Simulation summary

Calculations on CdMg3S4 (R-3m) with hybrid DFT (HSE06) yield a computed smallest direct gap of 3.308 eV.